r²SCAN predicts that AgMg2InS4 (Cm) has a √⟨u_a²⟩ of In at 298 K of 0.119 angstrom, an rms displacement of In along the b axis at 298 K of 0.115 angstrom, an rms thermal displacement of In atoms parallel to c at 298 K of 0.132 angstrom, a √⟨u_a²⟩ of S at 298 K of 0.124 angstrom, an rms displacement of S along the b axis at 298 K of 0.126 angstrom and an rms thermal displacement of S atoms parallel to c at 298 K of 0.126 angstrom.
r²SCAN gives LiNdTiO4 (P4/nmm) an rms thermal displacement of Li atoms parallel to c at 298 K of 0.135 angstrom, a 298 K rms displacement ⟨u_⊥c²⟩^(1/2) of lithium atoms of 0.101 angstrom, an rms thermal displacement of Nd atoms parallel to c at 298 K of 0.066 angstrom, a 298 K rms displacement ⟨u_⊥c²⟩^(1/2) of neodymium atoms of 0.071 angstrom, an rms thermal displacement of Ti atoms parallel to c at 298 K of 0.074 angstrom and a 298 K rms displacement ⟨u_⊥c²⟩^(1/2) of titanium atoms of 0.058 angstrom.